We ran MS0 on LaAgAuSi2 (F222) and found that its unit cell volume is 382.8 Å³, its number of atoms in the cell is 20 and its volume per atom is 19.14 Å³.
We ran DFT (r2SCAN) on hexagonal SnNiSc (No. 189) and found that its unit cell volume (9 atoms) is 157.9 Å³.
We ran DFT-PBE on HfTiGe2 (Amm2) and found that its unit cell volume is 141.5 Å³, its number of formula units Z is 2 and its volume per atom is 17.69 Å³.
When monoclinic ScGaCs2O4 (No. 10) is calculated with hybrid DFT (HSE06), the unit cell volume is 122.6 Å³ and the number of formula units Z is 1.
When tetragonal In4LiY5 (No. 123) is calculated with DFT (r2SCAN), the unit cell volume is 262.3 Å³, the number of atoms in the cell is 10 and the volume per atom is 26.23 Å³.
When α-La2S3 is calculated with DFT-PBE, the unit cell volume (20 atoms) is 506.4 Å³.
We ran hybrid DFT (HSE06) on rhombohedral SnMn3Ca3O8 (No. 166) and found that its unit cell volume (hexagonal axes) is 585.9 Å³, its number of atoms in the cell is 45 and its volume per atom is 13.02 Å³.
We ran DFT (r2SCAN) on orthorhombic WHfSi (No. 62) and found that its unit cell volume is 197.0 Å³ and its number of atoms in the cell is 12.
When trigonal TiO2 (No. 154) is calculated with rigid-ion Morse (force field), the unit cell volume (Z = 3) is 172.7 Å³.
When tetragonal ZnAg2GeTe4 (No. 82) is calculated with HSE06+D3, the unit cell volume is 465.1 Å³ and the number of formula units Z is 2.
We ran PET-OMat-S (machine-learned potential) on cubic NbLaBa2O6 (No. 225) and found that its unit cell volume is 676.8 Å³ and its number of formula units Z is 4.
When tetragonal HfLuN2 (No. 141) is calculated with DFT (r2SCAN), the unit cell volume (16 atoms) is 196.2 Å³ and the volume per atom is 12.26 Å³.
When tetragonal Hg4MgTe5 (No. 119) is calculated with DFT-PBE, the unit cell volume is 740.2 Å³ and the number of formula units Z is 2.
We ran DFT (r2SCAN) on monoclinic Pt3Co7Fe2 (No. 8) (remark: doubtful: it relaxed to a cell whose proportions differ from the given one's by over 8%) and found that its unit cell volume is 296.3 Å³, its number of formula units Z is 2 and its volume per atom is 12.35 Å³.
When rhombohedral TaTlF6 (No. 148) is calculated with DFT (r2SCAN), the unit cell volume (hexagonal axes) is 628.8 Å³ and the number of atoms in the cell is 24.
We ran MACE-MPA-0 (machine-learned potential) on Ba3Al2O6 (I4/mmm) and found that its unit cell volume is 335.9 Å³ and its number of atoms in the cell is 22.
We ran rev-vdW-DF2 on orthorhombic CoBiO2S (No. 25) and found that its unit cell volume (Z = 1) is 74.61 Å³ and its volume per atom is 14.92 Å³.
We ran r2SCAN+rVV10 on CuMnInSe3 (Cm) and found that its unit cell volume is 291.8 Å³ and its number of atoms in the cell is 12.
We ran r2SCAN+rVV10 on monoclinic Sn2ScKS6 (No. 12) and found that its unit cell volume is 545.8 Å³ and its number of atoms in the cell is 20.
We ran PET-OMat-S (machine-learned potential) on tetragonal AgLiNi4Zr4 (No. 128) and found that its unit cell volume (Z = 2) is 334.1 Å³.
When fluorite-type LaH2 is calculated with DFT (LDA), the unit cell volume (Z = 4) is 171.8 Å³.
We ran r2SCAN+rVV10 on trigonal SnSi3 (No. 156) and found that its unit cell volume is 279.7 Å³ and its number of atoms in the cell is 12.
We ran PET-OMATPES (a learned potential that was trained on r2SCAN), at its own relaxed structure and not DFT's on anglesite (PbSO4) (Pnma) and found that its unit cell volume (Z = 4) is 316.6 Å³ and its volume per atom is 13.19 Å³.
We ran DFT (r2SCAN) on orthorhombic AlCuSe2 (No. 31) and found that its unit cell volume (Z = 2) is 175.4 Å³ and its volume per atom is 21.93 Å³.